DFT results

Task: estimate the DFT-r2SCAN result for CaScF5 (Immm).
Answer: volume of the unit cell (14 atoms) 223.0 Å³ and volume per atom 15.93 Å³

Task: estimate the PBE0 result for α-CsCl.
Answer: conventional cell volume 72.46 Å³, number of formula units Z 1 and volume per atom 36.23 Å³

Task: estimate the DFT-r2SCAN result for Pd5GeSb (P4/mmm).
Answer: cell volume V 113.6 Å³ and number of formula units Z 1

Task: estimate the DFT-r2SCAN result for Na2(BH4)F (R3m).
Answer: unit cell volume (hexagonal axes, Z = 3) 233.0 Å³

Task: estimate the r2SCAN+rVV10 result for TlNbS3 (Pnma).
Answer: unit cell volume (20 atoms) 457.8 Å³ and volume per atom 22.89 Å³

Task: estimate the PET-OMat-S (machine-learned potential) result for AlAs (P42/mnm).
Answer: volume of the conventional unit cell 197.6 Å³, number of atoms in the cell 8 and volume per atom 24.70 Å³

Q: What does DFT-r2SCAN give for Nb2CP (P63/mmc)?
A: The volume of the conventional unit cell is 109.3 Å³, the number of formula units Z is 2 and the volume per atom is 13.66 Å³.

Q: What does DFT (LDA) give for RuCo2AlC (P4/mmm) (remark: doubtful)?
A: The cell volume (Z = 1) is 53.14 Å³.

Q: What does r2SCAN+rVV10 give for Ba2HfZrSe6 (Fm-3m)?
A: The unit cell volume is 1137 Å³ and the number of formula units Z is 4.

Task: estimate the r2SCAN+rVV10 result for Bi4Si3S12 (I-43d).
Answer: unit cell volume (Z = 4) 1864 Å³

Q: What does WC give for ScAlN2 (R-3m)?
A: The cell volume (hexagonal axes) is 118.1 Å³ and the number of atoms in the cell is 12.

Q: What does DFT-PBEsol give for CaFe2P2 (I4/mmm)?
A: The cell volume (10 atoms) is 138.4 Å³.

Q: What does DFT-r2SCAN give for YMg2P2 (P-3m1)?
A: The volume of the conventional unit cell is 102.3 Å³ and the number of formula units Z is 1.

Task: estimate the DFT-r2SCAN result for Mg7TiNbO6N3 (P3m1).
Answer: unit cell volume (18 atoms) 172.1 Å³

Q: What does DFT-PBEsol give for Ruddlesden-Popper Sr2MnO4?
A: The unit cell volume (Z = 2) is 177.0 Å³.

Q: What does DFT-r2SCAN give for Ni2SSe (P-4m2)?
A: The unit cell volume (4 atoms) is 67.97 Å³.

Q: What does DFT-r2SCAN give for Ta4HgTe2 (I4/mmm)?
A: The unit cell volume (Z = 2) is 352.7 Å³.

Q: What does SOGGA give for YRh3B2 (P6/mmm)?
A: The volume of the unit cell is 76.54 Å³, the number of atoms in the cell is 6 and the volume per atom is 12.76 Å³.

Q: What does DFT-PBEsol give for Nb3VN5 (Cm)?
A: The cell volume is 190.1 Å³ and the number of formula units Z is 2.

Q: What does r2SCAN+rVV10 give for SrFeO2 (P4/mmm)?
A: The volume of the unit cell is 53.81 Å³ and the number of formula units Z is 1.

Q: What does DFT-PBEsol give for HfTaN2 (Amm2)?
A: The cell volume V is 261.2 Å³, the number of formula units Z is 6 and the volume per atom is 10.88 Å³.

Q: What does DFT-r2SCAN give for Cs2Ba2Cl3Br3 (Pmm2)?
A: The unit cell volume is 459.0 Å³, the number of atoms in the cell is 10 and the volume per atom is 45.90 Å³.

Task: estimate the revTPSS result for Mo2GaB2 (Pmmn).
Answer: volume of the unit cell (Z = 2) 109.7 Å³

Task: estimate the BEEF-vdW result for rhombohedral B13C2.
Answer: cell volume (hexagonal axes, 45 atoms) 336.1 Å³ and volume per atom 7.468 Å³

Q: What does DFT-r2SCAN give for Pd2Au5Hg2 (C2/m)?
A: The unit cell volume (Z = 2) is 318.9 Å³.

Q: What does r2SCAN+rVV10 give for BaFeS2 (C2/c)?
A: The unit cell volume is 387.0 Å³ and the number of formula units Z is 4.

Task: estimate the DFT-r2SCAN result for AgAl(SO4)2 (C2/m).
Answer: cell volume (Z = 2) 289.7 Å³ and volume per atom 12.07 Å³

Task: estimate the SevenNet-l3i5 (machine-learned potential) result for PbSiGe2 (P3m1).
Answer: volume of the conventional unit cell 111.4 Å³, number of atoms in the cell 4 and volume per atom 27.86 Å³

Q: What does DFT-HSE06 give for MgCd2SeTe2 (P3m1)?
A: The unit-cell volume (Z = 1) is 194.2 Å³.

Task: estimate the DFT-r2SCAN result for CsRbScAgF6 (R3).
Answer: unit-cell volume (hexagonal axes, Z = 3) 529.2 Å³ and volume per atom 17.64 Å³

Q: What does DFT-PBEsol give for CsPaF6 (R-3)?
A: The unit cell volume (hexagonal axes, Z = 3) is 477.4 Å³.

Q: What does LAK give for zincblende HgTe?
A: The unit cell volume (Z = 4) is 303.1 Å³.